{"compound": "MoNbCN", "space_group": "C2/m", "method": "r²SCAN", "volume of the conventional unit cell [Å³]": 173.5, "number of atoms in the cell": 16}
{"compound": "Zr₃GeO₈", "space_group": "Amm2, #38", "method": "r²SCAN", "cell volume V [Å³]": 265.9, "number of atoms in the cell": 24}
{"compound": "antiperovskite AlCo₃C", "method": "r²SCAN", "unit cell volume [Å³]": 51.40, "number of formula units Z": 1, "volume per atom [Å³]": 10.28}
{"compound": "CuC₃N₃H₄Br", "space_group": "P1̄, #2", "method": "r²SCAN+D4", "unit cell volume [Å³]": 285.1, "number of formula units Z": 2}
{"compound": "Zr₂TaN₃", "space_group": "I4/mmm, #139", "method": "GGA-PBEsol", "unit cell volume [Å³]": 135.9, "number of atoms in the cell": 12}
{"compound": "ordered Hf₀.₅Zr₀.₅Mo₂O₈", "space_group": "C2, #5", "method": "r²SCAN", "unit cell volume (44 atoms) [Å³]": 569.5}
{"compound": "AlBeHgCuTe₄", "space_group": "I4̄, #82", "method": "r²SCAN+rVV10", "unit cell volume [Å³]": 437.8, "number of atoms in the cell": 16, "volume per atom [Å³]": 27.36}
{"compound": "LaSc5In4", "space_group": "P4/mmm", "method": "r²SCAN", "cell volume [Å³]": 238.7, "number of formula units Z": 1, "volume per atom [Å³]": 23.87}